Simulation summary

1. Na3LiU2Te6 [No. 12]: r2SCAN+rVV10 U 6d electron count per atom (filled states) 2.4, U 5f electron count per atom (filled states) 3.0, U 5f-band center vs. VBM (occupied states) -0.67 eV, Te 5s electron count per atom (filled states) 1.7, Te 5s-band center vs. VBM (occupied states) -10.44 eV, Te 5p electron count per atom (filled states) 4.6
2. LiBrF6 [No. 12]: r2SCAN+rVV10 layer exfoliation energy 14.0 meV/Å^2, E_exf 41 meV atom⁻¹, ionization potential (IP) of the isolated layer 9.30 eV, single-layer electron affinity 5.33 eV